Calculated properties

Task: estimate the DFT-PBE result for Ba3I5Cl (#10).
Answer: magnetic moment 0.00 μB per atom

Task: estimate the r2SCAN+rVV10 result for RuTcTiSb (#99).
Answer: magnetic moment 0.00 μB per atom

Q: What does r2SCAN+rVV10 give for GaInCdTe4 (#82)?
A: The magnetic moment is 0.00 μB per atom.

Q: What does DFT-PBEsol give for FeHf2Si2 (#12)?
A: The magnetic moment is 0.00 μB per atom.

Task: estimate the r2SCANh result for TaLi5O5 (#82).
Answer: magnetic moment 0.00 μB per atom

Task: estimate the DFT-r2SCAN result for Al4RaLiO6N (#186).
Answer: magnetic moment 0.00 μB per atom

Q: What does DFT-r2SCAN give for ReMoRbAs2 (#38)?
A: The magnetic moment is 0.00 μB per atom.

Task: estimate the DFT-r2SCAN result for RuB2P6 (P1).
Answer: magnetic moment 0.00 μB per atom

Task: estimate the DFT-PBE result for CdCs2Te2 (#72).
Answer: magnetic moment 0.00 μB per atom

Q: What does DFT-PBE give for Bi4CuLa3Ca (#160)?
A: The magnetic moment is 0.00 μB per atom.

Q: What does DFT-PBEsol give for CdCuZr8 (#123)?
A: The magnetic moment is 0.00 μB per atom.

Q: What does DFT-PBE give for CrP4 (chromium tetraphosphide) (#15)?
A: The magnetic moment is 0.00 μB per atom.

Q: What does DFT-PBE give for A15 Ta3Sb?
A: The magnetic moment is 0.00 μB per atom.

Q: What does DFT-r2SCAN give for ZrRhGe (P-62m)?
A: The magnetic moment is 0.00 μB per atom.

Q: What does DFT-r2SCAN give for Hg2Li3CsS4 (#119)?
A: The magnetic moment is 0.00 μB per atom.

Q: What does r2SCAN+rVV10 give for GaOBr (Pmmn)?
A: The magnetic moment is 0.00 μB per atom.